formula & space group & case & method & remark & energy of substitution [eV] \\
\hline
cubic perovskite BaMoO3 & Pm-3m & Te substituting for Mo, 1 in 8 & optPBE-vdW & doubtful: it includes the strain energy of another functional's geometry & 4.98 \\
rhombohedral Ca2BiSbO6 & R3 & Pb incorporated on the Bi sublattice, 1/4 substitution & AM05 & doubtful: it includes the strain energy of another functional's geometry & 1.02 \\
In5GaP6 & P1 & Si substituting for P (site 2 of 3), 1 in 18 & r²SCAN & - & 1.94 \\
alpha-Ti3C2Si & - & Ga incorporated on the Si sublattice, 1/8 substitution & r²SCAN & - & -0.05 \\